DFT results

## GaMo4S8 (R3m)
r²SCAN shifted to the HSE06 gap results
long-wavelength refractive index: 3.34
optical dielectric constant: 11.2
index of refraction n for 589 nm light: 3.61
long-wavelength Δn: 0.002
double refraction for 589 nm light: 0.013
threshold energy for direct absorption of 1 per micrometer: 1.10 eV

## MgCoRh₂N (P4/mmm)
DFT (r2SCAN) results
lightness in the CIE L*a*b* color space: 80
CIELAB a*: 3
b*: 7
CIELAB chroma: 7

## C₁₆H₁₅NO₈ (P1̄)
r²SCAN+rVV10 results
electron DOS effective mass: 3.1 m_e
effective density of states in the conduction band at room temperature: 1.4e+20 cm⁻³
E_CB2 − E_CB1: 0.10 eV
hole effective mass mh*: 9.4 m_e
density-of-states mass md* for holes: 6.7 m_e
effective valence band density of states (300 K): 4.3e+20 cm⁻³

## kotulskite (PdTe) (P63/mmc)
HSEsol results
N(E) within ~0.2 eV of EF: 0.346 states/eV per atom
average band velocity magnitude at EF: 7.391 10⁵ m/s

## K₂NaGaP₂ (Ibam)
r²SCAN+SOC results
intrinsic thermopower at 900 K: -631 μV/K

## Cu₂HgIn₂SeS₄ (Cm)
PET-OMAD-S (machine-learned potential) results
V/N: 22.3 Å³/atom

## Ti4Mo2In3C3 (C2/c)
DFT (r2SCAN) results
calculated band-gap energy: 0.00 eV

## Cr7Ir (I4/mmm)
PBEsol+DMFT results
maximum dynamically screened moment of a d shell in the paramagnetic state: 0.592 μB
largest instantaneous d-shell moment m_inst: 2.189 μB
quasiparticle mass enhancement: 1.517

## ScAlTeO₆ (P3̄1c)
r²SCAN+SOC results
energy separation of the spin-split valence bands: 0.00 meV
valence-band linear Rashba/Dresselhaus spin-splitting coefficient: 0.00 eV Å
conduction band spin-splitting energy: 0.00 meV
spin-splitting coefficient α for conduction electrons: 0.00 eV Å

## YNiAl₃ (Pnma)
DFT-PBEsol results
N(E) within ~0.4 eV of EF: 0.451 states/eV per atom

## SnTa₃S₆ (P6₃/mcm)
hybrid DFT (HSE06) results
calculated Eg^SOC: 0.00 eV

## Nb2W5 (R-3m), +0.5% biaxial strain in the (0001) plane
DFT-PBEsol results
lowest zone-centre optic mode frequency (negative when imaginary): 140.3 1/cm